DFT results

crystal  symmetry  theory  result
Na7Ag5Sb4O16  P2  DFT (PBEsol)  volume per atom 13.1 A^3/atom
Nb-Pd-Au compound NbPdAu2  P4/mmm  DFT (r2SCAN)  magnitude of the Pd quadrupole coupling constant 57.2 MHz; highest pure quadrupole resonance frequency of palladium 17.1 MHz
GaCr2Te4 (gallium chromium telluride)  Fd-3m  r²SCAN with spin–orbit coupling  orbital moment μL of Cr for spins parallel to the a axis 0.010 Bohr magnetons; orbital moment μL of Te for spins parallel to the a axis 0.006 Bohr magnetons
HfTi2SnC4 (hafnium titanium tin carbide)  P3m1  DFT (r2SCAN)  lowest optical phonon frequency at Γ (imaginary shown as negative) 76.50 cm^-1; Tr(κL)/3 at room temperature 43.92 W m⁻¹ K⁻¹; phonon thermal conductivity perpendicular to the c-axis at room temperature 55.81 W m⁻¹ K⁻¹; mean phonon thermal conductivity κph at room temperature, excluding phonon-isotope scattering 48.39 W m⁻¹ K⁻¹
MgZnMn4S8  I-4m2  DFT (r2SCAN)  magnetization M 0.00 μB per atom
KAgF4 (potassium silver fluoride)  I4/mcm  DFT (r2SCAN)  shear modulus G 10 GPa; Young's modulus of elasticity 27 GPa
MnTh2Se5 (manganese thorium selenide)  C2/c  r²SCAN+rVV10  calculated Eg 1.33 eV
Na3ScSb2Se6  C2/m  r²SCAN+rVV10  effective mass of holes at 2° to the a-axis 0.20 m₀; hole eff. mass (b direction) 0.60 m₀; effective mass of holes at 2° to the ab-plane normal 1.5 m₀